When Sn2CaSe3 (P-3m1) is calculated with r2SCAN+rVV10, the first-order pressure coefficient of the electronic gap is -45.3 meV/GPa, the theoretical volumetric deformation potential of the energy gap is 2.48 eV, the theoretical dE_g^dir/d ln V is 2.48 eV and the bulk modulus is 54.8 GPa.
When GaCu2Ba2F12 (P-1) is calculated with r2SCAN meta-GGA, the first-order pressure coefficient of the electronic gap is -2.1 meV/GPa, the theoretical volumetric deformation potential of the energy gap is 0.14 eV, the theoretical dE_g^dir/d ln V is 0.19 eV, the volume dependence of the magnetic moment, ∂ln m/∂ln V is 0.03 and the bulk modulus is 64.7 GPa.